Computed values

We ran HSE on K₂LaPuSe₄ (P2/m) and found that its calculated minimum direct energy gap is 2.15 eV.
When As₁₄Cs₁₀I₂MoO₃S (P1) (spin polarization neglected) is calculated with r2SCAN+rVV10, the calculated minimum direct energy gap is 0.85 eV.
We ran HSE on TiVS3 (P21/m) and found that its calculated minimum direct energy gap is 0.79 eV.
When Cl₆RbRu (R-3m) is calculated with HSE, the calculated minimum direct energy gap is 1.62 eV.
When GeMgO₅Sn (C2/c) is calculated with HSE, the calculated minimum direct energy gap is 3.97 eV, the calculated Eg^SOC is 3.97 eV and the calculated SOC-corrected minimum direct gap is 3.97 eV.
We ran HSE on CaTa3ON5 (P32) and found that its calculated minimum direct energy gap is 3.21 eV and its crystallographic density Dx is 9.16 g/cm^3.
When C₁₈H₁₀N₄ (C2/c) is calculated with HSE, the calculated minimum direct energy gap is 4.05 eV and the calculated Eg^SOC is 3.91 eV.
When NiP₆Pt₂ (Pbca) is calculated with HSE, the calculated minimum direct energy gap is 0.88 eV and the calculated Eg^SOC is 0.39 eV.
When As₃Ir (Im-3) is calculated with revTPSS, the calculated minimum direct energy gap is 0.22 eV.
We ran HSE on BaMn(PO4)2 (C2/m) and found that its calculated minimum direct energy gap is 3.41 eV.
We ran GW (G₀W₀@r2SCAN) on Ca₂MnO₄ (I4/mmm) and found that its calculated minimum direct energy gap is 2.83 eV, its calculated Eg^SOC is 2.81 eV, its Z_VBM is 0.71 and its Z(CBM) is 0.71.
We ran HSE on Ac2Sn2O7 (Fd-3m) and found that its calculated minimum direct energy gap is 3.91 eV, its calculated Eg^SOC is 3.77 eV and its calculated SOC-corrected minimum direct gap is 3.77 eV.
When Br₉Cr₂Cs₃Li (P-3m1) is calculated with HSE, the calculated minimum direct energy gap is 0.47 eV.
We ran HSE on CaRhIrO6 (P-31c) and found that its calculated minimum direct energy gap is 0.88 eV.
When CeRb₂S₄Sc (P2/m) is calculated with r2SCAN+rVV10, the calculated minimum direct energy gap is 0.35 eV.
We ran HSE on O₆RhSr₃Zn (R-3c) and found that its calculated minimum direct energy gap is 1.40 eV.
We ran HSE on F₇VY (P2₁/c) and found that its calculated minimum direct energy gap is 3.35 eV.
We ran HSE on ordered Hg₀.₂₅Zn₀.₇₅Se (Pmn2₁) and found that its calculated minimum direct energy gap is 1.61 eV, its calculated Eg^SOC is 1.48 eV, its crystallographic density Dx is 6.01 g/cm^3 and its energy relative to competing phases is 10 meV/atom.
We ran HSE on Na₂O₅TiV (Cmc2₁) and found that its calculated minimum direct energy gap is 3.32 eV.
We ran HSE on MgNb4Se8 (C2/m) and found that its calculated minimum direct energy gap is 0.28 eV.
When K2SnTe3 (Cmce) is calculated with HSE, the calculated minimum direct energy gap is 1.64 eV and the calculated Eg^SOC is 1.45 eV.
We ran HSE on AcFrS₂ (R-3m) and found that its calculated minimum direct energy gap is 3.61 eV, its calculated Eg^SOC is 3.42 eV and its calculated SOC-corrected minimum direct gap is 3.42 eV.
We ran HSE on MgAl2Te4 (R-3m) and found that its calculated minimum direct energy gap is 1.46 eV.
When Rb2YScSe4 (P2/m) is calculated with HSE, the calculated minimum direct energy gap is 2.49 eV, the calculated Eg^SOC is 2.33 eV and the calculated SOC-corrected minimum direct gap is 2.34 eV.